BLYP gives rutile-type ZrO2 (P42/mnm) a volume of the unit cell of 80.86 Å³ and a number of formula units Z of 2. PET-MAD-S 1.6+D3(BJ) (machine-learned potential) predicts that rhombohedral InAl4P4As (No. 160) has a volume of the unit cell (hexagonal axes) of 650.4 Å³, a number of formula units Z of 3 and a volume per atom of 21.68 Å³. vdW-DF2 predicts that Ce3Pd3Bi4 (I-43d) has a volume of the unit cell of 1156 Å³ and a number of atoms in the cell of 40. r2SCAN+SOC gives tetragonal Pt2InGa (No. 123) a volume of the unit cell of 64.97 Å³ and a number of formula units Z of 1. r2SCAN meta-GGA gives orthorhombic Sc3B4O (No. 44) a volume of the unit cell (Z = 2) of 183.4 Å³. r2SCAN+rVV10 predicts that BaNbO3 (Cmcm) has a volume of the unit cell of 1110 Å³, a number of formula units Z of 16 and a volume per atom of 13.87 Å³. DFT (PBEsol) predicts that TaCrP8 (C2) has a volume of the unit cell (20 atoms) of 316.3 Å³. rVV10 predicts that cubic niobium dioxide (NbO2) (No. 205) has a volume of the unit cell of 136.6 Å³ and a number of atoms in the cell of 12. DFT-LDA predicts that Ag2Cu3AuSn2 (Pm) has a volume of the unit cell of 124.3 Å³ and a number of atoms in the cell of 8. PBE+D3(BJ) predicts that monoclinic In2Ga3AlAs6 (No. 8) has a volume of the unit cell of 594.8 Å³, a number of atoms in the cell of 24 and a volume per atom of 24.78 Å³. r2SCAN meta-GGA predicts that trigonal selenium has a volume of the unit cell of 87.14 Å³ and a number of atoms in the cell of 3. r2SCAN meta-GGA predicts that orthorhombic YRh3O6 (No. 65) has a volume of the unit cell (Z = 2) of 232.4 Å³. r2SCAN+rVV10 gives Sb4SeS5 (Pmn21) a volume of the unit cell of 502.0 Å³, a number of formula units Z of 2 and a volume per atom of 25.10 Å³. DFT (PBEsol) gives defect chalcopyrite cadmium thiogallate (No. 82) a volume of the unit cell of 310.6 Å³, a number of formula units Z of 2 and a volume per atom of 22.18 Å³. DFT (PBE) predicts that rhombohedral PbCuF4 (No. 148) has a volume of the unit cell (hexagonal axes, 54 atoms) of 945.5 Å³. r2SCAN meta-GGA predicts that hexagonal Zr5Sb3Se (No. 193) has a volume of the unit cell (Z = 2) of 387.7 Å³. r2SCAN meta-GGA predicts that monoclinic ScMo2N3 (No. 15) has a volume of the unit cell (48 atoms) of 500.6 Å³ and a volume per atom of 10.43 Å³. r2SCAN meta-GGA predicts that hexagonal CaYGa4 (No. 191) has a volume of the unit cell (Z = 1) of 131.2 Å³ and a volume per atom of 21.87 Å³. PET-OMAD-S (machine-learned potential) gives tetragonal Ge9Sn (No. 82) a volume of the unit cell of 477.4 Å³ and a number of formula units Z of 2. r2SCAN meta-GGA predicts that rhombohedral BiCuTeSe (No. 160) has a volume of the unit cell (hexagonal axes) of 334.2 Å³ and a number of atoms in the cell of 12. r2SCAN meta-GGA predicts that tetragonal Co2ZnGe (No. 123) has a volume of the unit cell of 46.36 Å³, a number of atoms in the cell of 4 and a volume per atom of 11.59 Å³. DFT (PBEsol) predicts that tetragonal YScIn2N4 (No. 99) has a volume of the unit cell (8 atoms) of 101.6 Å³ and a volume per atom of 12.71 Å³. r2SCAN meta-GGA predicts that tetragonal manganese aluminum (MnAl) (No. 141) has a volume of the unit cell (8 atoms) of 111.4 Å³ and a volume per atom of 13.93 Å³. DFT (PBEsol) predicts that hexagonal ScHf3Nb2 (No. 189) has a volume of the unit cell of 122.6 Å³ and a number of formula units Z of 1. HSE06 hybrid DFT gives Be5Se2Te3 (I-4m2) a volume of the unit cell (20 atoms) of 402.3 Å³ and a volume per atom of 20.11 Å³. r2SCAN meta-GGA predicts that Sr2PdAu (P21/m) has a volume of the unit cell of 226.7 Å³ and a number of formula units Z of 2. DFT (PBEsol) gives tetragonal TiSeS (No. 115) a volume of the unit cell (Z = 8) of 476.1 Å³. r2SCAN meta-GGA predicts that triclinic Cu2IrO4 (No. 2) has a volume of the unit cell (7 atoms) of 84.42 Å³ and a volume per atom of 12.06 Å³. r2SCAN meta-GGA predicts that orthorhombic Mn2BeB2 (No. 65) has a volume of the unit cell of 83.50 Å³ and a number of formula units Z of 2. PET-OMat-S (machine-learned potential) gives Ba2SrAl2SnO9 (P-3m1) a volume of the unit cell of 192.4 Å³, a number of atoms in the cell of 15 and a volume per atom of 12.83 Å³. GFN1-xTB (tight binding) predicts that orthorhombic In2GaAl4P7 (No. 44) has a volume of the unit cell of 638.9 Å³ and a number of formula units Z of 2. r2SCAN+rVV10 gives tetragonal RbB(OH)4 (No. 82) a volume of the unit cell (20 atoms) of 200.4 Å³ and a volume per atom of 10.02 Å³.